Simulation summary

[r2SCAN meta-GGA] orthorhombic NiVP (space group Pnma, orthorhombic), (110)-oriented surface, outermost layer P, subsurface Ni: moment within spheres of topmost atoms (V) = 1.94 μB
[r²SCAN+U] triclinic SnMnF₄ (space group P1̄, triclinic), (11̄1)-oriented surface, outermost layer F, subsurface F and F: moment within spheres of topmost atoms (Mn) = 4.14 μB
[r2SCAN meta-GGA] La3NiAlS7 (space group P63), (10-10) surface, ending in half a plane of Ni over S: moment within spheres of topmost atoms (Ni) = 1.27 μB
[r²SCAN+U] orthorhombic CoFeO₅P (space group Pnma, orthorhombic), (010)-oriented surface, outermost layer a half-occupied layer of Co, subsurface O: moment within spheres of topmost atoms (Co) = 2.46 μB, moment within spheres of topmost atoms (Fe) = 3.84 μB
[r2SCAN meta-GGA] rhombohedral CuGdO₂ (space group R3̄m, rhombohedral), (011̄5)-oriented surface, outermost layer a half-occupied layer of Cu, subsurface GdO₂: moment within spheres of topmost atoms (Gd) = 6.82 μB